{"formula": "W₈Ta", "sg": "I4/mmm", "xc": "DFT (r2SCAN)", "distance to the convex hull [meV/atom]": 0.0, "energy of cohesion [eV/atom]": 8.02, "total density of states (TDOS) at EF [per eV per atom]": 0.35, "unenhanced Sommerfeld coefficient γ [mJ/(mol K²)]": 7.47, "density [g cm⁻³]": 18.91, "SOC-corrected formation energy [eV/atom]": -0.052}
{"formula": "Cu₂CrTi₃P₆O₂₄", "sg": "R3", "xc": "r2SCAN+U", "distance to the convex hull [meV/atom]": 13, "total density of states (TDOS) at EF [per eV per atom]": 0.30, "unenhanced Sommerfeld coefficient γ [mJ/(mol K²)]": 25.6, "density [g cm⁻³]": 3.39}
{"formula": "Pd₅Sc₆Ge", "sg": "Immm", "xc": "DFT (r2SCAN)", "distance to the convex hull [meV/atom]": 28, "energy of cohesion [eV/atom]": 4.93, "total density of states (TDOS) at EF [per eV per atom]": 0.60, "unenhanced Sommerfeld coefficient γ [mJ/(mol K²)]": 16.8, "density [g cm⁻³]": 6.71}
{"formula": "HfPt5Sb", "sg": "P4/mmm", "xc": "DFT (r2SCAN)", "distance to the convex hull [meV/atom]": 11, "energy of cohesion [eV/atom]": 6.12, "total density of states (TDOS) at EF [per eV per atom]": 0.43, "unenhanced Sommerfeld coefficient γ [mJ/(mol K²)]": 7.07, "density [g cm⁻³]": 17.19, "SOC-corrected formation energy [eV/atom]": -0.748}
{"formula": "Sc4SiSeS2", "sg": "P2/m", "xc": "DFT (r2SCAN)", "distance to the convex hull [meV/atom]": 24, "energy of cohesion [eV/atom]": 5.39, "total density of states (TDOS) at EF [per eV per atom]": 0.36, "unenhanced Sommerfeld coefficient γ [mJ/(mol K²)]": 6.80, "density [g cm⁻³]": 3.81}
{"formula": "RbBi4S6", "sg": "Cmcm", "xc": "r2SCAN+rVV10", "distance to the convex hull [meV/atom]": 52, "energy of cohesion [eV/atom]": 3.25, "total density of states (TDOS) at EF [per eV per atom]": 0.16, "unenhanced Sommerfeld coefficient γ [mJ/(mol K²)]": 4.1, "density [g cm⁻³]": 6.26, "SOC-corrected formation energy [eV/atom]": -0.492}
{"formula": "Bi6AuO12", "sg": "R-3", "xc": "DFT (r2SCAN)", "distance to the convex hull [meV/atom]": 103, "energy of cohesion [eV/atom]": 3.66, "total density of states (TDOS) at EF [per eV per atom]": 0.47, "unenhanced Sommerfeld coefficient γ [mJ/(mol K²)]": 20.9, "density [g cm⁻³]": 9.51, "SOC-corrected formation energy [eV/atom]": -0.830}
{"formula": "RuTi₄S₈", "sg": "C2/m", "xc": "DFT (r2SCAN)", "distance to the convex hull [meV/atom]": 0.0, "energy of cohesion [eV/atom]": 5.17, "total density of states (TDOS) at EF [per eV per atom]": 0.41, "unenhanced Sommerfeld coefficient γ [mJ/(mol K²)]": 12.6, "density [g cm⁻³]": 3.99}
{"formula": "TiTa2B4", "sg": "Immm", "xc": "DFT (r2SCAN)", "distance to the convex hull [meV/atom]": 15, "energy of cohesion [eV/atom]": 7.45, "total density of states (TDOS) at EF [per eV per atom]": 0.18, "unenhanced Sommerfeld coefficient γ [mJ/(mol K²)]": 2.94, "density [g cm⁻³]": 10.65, "SOC-corrected formation energy [eV/atom]": -0.970}
{"formula": "BiSn₂Pd₈", "sg": "Immm", "xc": "DFT (r2SCAN)", "distance to the convex hull [meV/atom]": 48, "energy of cohesion [eV/atom]": 4.17, "total density of states (TDOS) at EF [per eV per atom]": 0.38, "unenhanced Sommerfeld coefficient γ [mJ/(mol K²)]": 9.8, "density [g cm⁻³]": 11.35, "SOC-corrected formation energy [eV/atom]": -0.366}
{"formula": "Ga₆PdY₂", "sg": "Fm3̄m", "xc": "DFT (r2SCAN)", "distance to the convex hull [meV/atom]": 23, "energy of cohesion [eV/atom]": 3.93, "total density of states (TDOS) at EF [per eV per atom]": 0.24, "unenhanced Sommerfeld coefficient γ [mJ/(mol K²)]": 5.04, "density [g cm⁻³]": 6.96}
{"formula": "HfPd5", "sg": "Cmmm", "xc": "DFT (r2SCAN)", "distance to the convex hull [meV/atom]": 0.0, "energy of cohesion [eV/atom]": 5.12, "total density of states (TDOS) at EF [per eV per atom]": 0.29, "unenhanced Sommerfeld coefficient γ [mJ/(mol K²)]": 4.14, "density [g cm⁻³]": 12.64, "SOC-corrected formation energy [eV/atom]": -0.639}
{"formula": "YLa₃", "sg": "R3̄m", "xc": "DFT (r2SCAN)", "distance to the convex hull [meV/atom]": 4, "energy of cohesion [eV/atom]": 3.97, "total density of states (TDOS) at EF [per eV per atom]": 1.07, "unenhanced Sommerfeld coefficient γ [mJ/(mol K²)]": 10.08, "density [g cm⁻³]": 5.63}
{"formula": "ordered La₃GeSe₁.₅S₀.₅", "sg": "C2/m", "xc": "r2SCAN+rVV10", "distance to the convex hull [meV/atom]": 18, "energy of cohesion [eV/atom]": 5.66, "total density of states (TDOS) at EF [per eV per atom]": 0.32, "unenhanced Sommerfeld coefficient γ [mJ/(mol K²)]": 4.56, "density [g cm⁻³]": 6.02}
{"formula": "ZnNiTi", "sg": "Cmcm", "xc": "DFT (r2SCAN)", "distance to the convex hull [meV/atom]": 0.0, "energy of cohesion [eV/atom]": 3.99, "total density of states (TDOS) at EF [per eV per atom]": 0.48, "unenhanced Sommerfeld coefficient γ [mJ/(mol K²)]": 3.42, "density [g cm⁻³]": 7.12}
{"formula": "AlIn₂Ir₂NiZr₃", "sg": "Amm2", "xc": "DFT (r2SCAN)", "distance to the convex hull [meV/atom]": 0.0, "energy of cohesion [eV/atom]": 5.71, "total density of states (TDOS) at EF [per eV per atom]": 0.41, "unenhanced Sommerfeld coefficient γ [mJ/(mol K²)]": 8.82, "density [g cm⁻³]": 10.01, "SOC-corrected formation energy [eV/atom]": -0.784}
{"formula": "PdCuAgO₄", "sg": "Imma", "xc": "DFT (r2SCAN)", "distance to the convex hull [meV/atom]": 39, "energy of cohesion [eV/atom]": 3.64, "total density of states (TDOS) at EF [per eV per atom]": 0.39, "unenhanced Sommerfeld coefficient γ [mJ/(mol K²)]": 6.37, "density [g cm⁻³]": 6.86}
{"formula": "SnMgCu₂Se₄", "sg": "P4̄2m", "xc": "DFT (r2SCAN)", "distance to the convex hull [meV/atom]": 25, "energy of cohesion [eV/atom]": 3.47, "total density of states (TDOS) at EF [per eV per atom]": 0.04, "unenhanced Sommerfeld coefficient γ [mJ/(mol K²)]": 0.72, "density [g cm⁻³]": 5.07, "SOC-corrected formation energy [eV/atom]": -0.608, "measured": "SnMgCu2Se4 (tetragonal, I-42m): density = 5.197 g/cm³ (polycrystal, calculated from X-ray cell)"}
{"formula": "InAu₃Pd₁₂", "sg": "P4/mmm", "xc": "DFT (r2SCAN)", "distance to the convex hull [meV/atom]": 7, "energy of cohesion [eV/atom]": 4.04, "total density of states (TDOS) at EF [per eV per atom]": 1.00, "unenhanced Sommerfeld coefficient γ [mJ/(mol K²)]": 37.8, "density [g cm⁻³]": 13.16, "SOC-corrected formation energy [eV/atom]": -0.174}
{"formula": "ordered Mg₀.₂₅Zn₀.₇₅", "sg": "P6₃/mmc", "xc": "DFT (r2SCAN)", "distance to the convex hull [meV/atom]": 69, "energy of cohesion [eV/atom]": 1.59, "total density of states (TDOS) at EF [per eV per atom]": 0.23, "unenhanced Sommerfeld coefficient γ [mJ/(mol K²)]": 0.55, "density [g cm⁻³]": 5.87}
{"formula": "PdTlTeO₆", "sg": "P3̄1c", "xc": "DFT (r2SCAN)", "distance to the convex hull [meV/atom]": 36, "energy of cohesion [eV/atom]": 3.63, "total density of states (TDOS) at EF [per eV per atom]": 0.39, "unenhanced Sommerfeld coefficient γ [mJ/(mol K²)]": 8.37, "density [g cm⁻³]": 7.52, "SOC-corrected formation energy [eV/atom]": -0.779}
{"formula": "OsPuBa₂O₆", "sg": "Fm3̄m", "xc": "DFT (r2SCAN)", "distance to the convex hull [meV/atom]": 19, "energy of cohesion [eV/atom]": 5.91, "total density of states (TDOS) at EF [per eV per atom]": 0.13, "unenhanced Sommerfeld coefficient γ [mJ/(mol K²)]": 3.1, "density [g cm⁻³]": 8.86, "SOC-corrected formation energy [eV/atom]": -2.673}
{"formula": "IrRuTi₂", "sg": "P4/mmm", "xc": "DFT (r2SCAN)", "distance to the convex hull [meV/atom]": 31, "energy of cohesion [eV/atom]": 6.57, "total density of states (TDOS) at EF [per eV per atom]": 0.67, "unenhanced Sommerfeld coefficient γ [mJ/(mol K²)]": 6.28, "density [g cm⁻³]": 11.04, "SOC-corrected formation energy [eV/atom]": -0.868}
{"formula": "LiAcMgPt2", "sg": "I-4m2", "xc": "DFT (r2SCAN)", "distance to the convex hull [meV/atom]": 0.0, "energy of cohesion [eV/atom]": 4.55, "total density of states (TDOS) at EF [per eV per atom]": 0.42, "unenhanced Sommerfeld coefficient γ [mJ/(mol K²)]": 4.90, "density [g cm⁻³]": 10.19, "SOC-corrected formation energy [eV/atom]": -0.886}